DFT results

MACE-MPA-0 (machine-learned potential) predicts that NiRh2 [I4/mmm] has a unit-cell volume of 79.63 Å³ and a number of atoms in the cell of 6. r2SCAN predicts that Sc$_3$CuZn$_3$Si$_2$ [P$\bar{6}$2m, hexagonal] has a unit-cell volume (9 atoms) of 145.4 Å³. r2SCAN gives SmPtGe$_2$ [Immm, orthorhombic] a unit-cell volume of 633.0 Å³ and a number of atoms in the cell of 32. PBEsol gives NbVAl [Imma, orthorhombic] a unit-cell volume (12 atoms) of 182.8 Å³ and a volume per atom of 15.23 Å³. r2SCAN gives PbSb2O6 [P-31m] a unit-cell volume (Z = 1) of 132.4 Å³. r2SCAN predicts that La2MgPd3Sb4 [P-4m2] has a unit-cell volume of 237.0 Å³ and a number of atoms in the cell of 10. r2SCAN gives ordered Mg$_{0.25}$Cd$_{0.25}$Hg$_{0.5}$S [I$\bar{4}$2m, tetragonal] a unit-cell volume of 399.4 Å³, a number of atoms in the cell of 16 and a volume per atom of 24.96 Å³. PBE0 predicts that sphalerite-type CdTe has a unit-cell volume of 283.1 Å³, a number of atoms in the cell of 8 and a volume per atom of 35.39 Å³. r2SCAN gives Hf4ZnAlC2 [P-6m2] a unit-cell volume (Z = 1) of 131.4 Å³. r2SCAN predicts that V$_2$MoCr$_2$ [R$\bar{3}$m, rhombohedral] has a unit-cell volume (hexagonal axes) of 194.1 Å³, a number of atoms in the cell of 15 and a volume per atom of 12.94 Å³. PBEsol predicts that AlInPAs [I2$_1$2$_1$2$_1$, orthorhombic] has a unit-cell volume of 391.2 Å³, a number of formula units Z of 4 and a volume per atom of 24.45 Å³. r2SCAN gives K$_8$Pd$_3$H$_8$ [C2/m, monoclinic] a unit-cell volume of 833.0 Å³, a number of atoms in the cell of 38 and a volume per atom of 21.92 Å³. MACE-MPA-0+D3(BJ) (machine-learned potential) gives cubic InN a unit-cell volume of 126.8 Å³ and a number of formula units Z of 4. PET-OMAD-S (machine-learned potential) gives W$_2$MoO$_9$ [Cmmm, orthorhombic] a unit-cell volume (24 atoms) of 360.2 Å³ and a volume per atom of 15.01 Å³. HSE06 predicts that Sr$_2$SeH$_2$ [I4/mmm, tetragonal] has a unit-cell volume of 202.7 Å³ and a number of atoms in the cell of 10. r2SCAN gives SrBr2 [P42/mnm] a unit-cell volume (Z = 2) of 236.1 Å³.